r2SCAN+rVV10 gives P42/mnm MgF2(100) on Fddd Ag2SO4(111) a W_sep of 0.39 J m-2, a minimum interfacial distance of 2.13 Å and an interface dipole barrier of 0.99 eV. r2SCAN meta-GGA gives cubic ZrAuTl (F-43m, cubic) a density of 11.83 g/cm^3, an energy relative to competing phases of 42 meV per atom and a cohesive energy of 4.09 eV/atom.